Calculated properties

## Fe$_3$CoBi$_4$O$_{12}$ (P1, triclinic)
r2SCAN+U results
6s-projected electron count per Bi site in the occupied bands: 1.8
occupied Bi 6s band center relative to the valence band maximum: -8.41 eV
6p-projected electron count per Bi site in the occupied bands: 1.3
occupied Bi 6p band center relative to the valence band maximum: -3.64 eV
3d-projected electron count per Co site in the occupied bands: 6.8
occupied Co 3d band center relative to the valence band maximum: -4.67 eV